Simulation summary

SnICl (Pnma, #62) / rev-vdW-DF2 / formation enthalpy: -0.87 eV/atom
HfAl4C4 (P-3m1, #164) / DFT (r2SCAN) (remark: may be too low, without LO-TO splitting) / high-frequency edge of the phonon DOS: 871 1/cm
Ca8Rh3Pd2 (Cmmm, #65) / DFT (r2SCAN) / Fermi-level density of states: 0.53 per eV per atom
SbP2O6F2 (P-3, #147) / r²SCAN+rVV10 / elastic constant C11: 73.4 GPa / elastic constant C12: 5.8 GPa / elastic constant C13: 15.7 GPa / elastic constant C33: 32.1 GPa / elastic constant C44: 16.9 GPa / elastic constant C14: -7.5 GPa
GdTlPo2 (R-3m, #166) / r²SCAN+rVV10 / Gd–Po nearest-neighbor distance: 3.19 angstrom / Tl–Po nearest-neighbor distance: 3.47 angstrom
Na2ScCrO4 (P2/m, #10) / hybrid DFT (HSE06) / volume per atom: 11.0 Å^3/atom
NaCuInBr6 (C2, #5) / r²SCAN+rVV10 / me*[100]: 3.8 mₑ / electron effective mass along the b axis: 11 mₑ
Fe3Co5 (I4mm, #107) / DFT (r2SCAN) / width of the hyperbolic region: 0.00 eV / mean interband ε″ (800–2500 nm): 19
Ba2AuAl3 (Fmmm) / DFT (r2SCAN) / unscreened Drude ħω_p: 3.69 eV / minimum unscreened ħω_p over polarizations: 1.86 eV / energy of the lowest plasmon mode: 9.29 eV / LSPR quality factor −ε′/ε″ (λ = 633 nm): 0.72 / opaque-surface solar absorptance α_sol: 44 % / visible light transmittance of a 10 nm film: 54 %
Li4Ba (P63/mmc, #194) / DFT (r2SCAN) / intrinsic resistivity at 300 K: 50.0 μΩ·cm
Ni3AuZn2 (P4/mmm, #123) / rMS-RPBEl (remark: doubtful: it includes the strain energy of another functional's geometry) / formation enthalpy: -0.13 eV/atom
Ba4GdSbO8 (Cmmm) / DFT (r2SCAN) / mean atoms-in-molecules (AIM) basin volume for Ba: 24.6 Å^3 / mean atoms-in-molecules (AIM) basin volume for Gd: 13.6 Å^3 / mean atoms-in-molecules (AIM) basin volume for Sb: 8.8 Å^3 / mean atoms-in-molecules (AIM) basin volume for O: 15.2 Å^3